compound; symmetry; case; functional; energy of formation [eV]
Y2SbTe; R-3m, no. 166; neutral oxygen at an interstitial site, 28-atom cell, from the pure elements; DFT (PBEsol); -3.7
KTlSe2; I4/mcm, no. 140; neutral potassium vacancy defect, 32-atom cell, from the pure elements; DFT (PBEsol); 3.1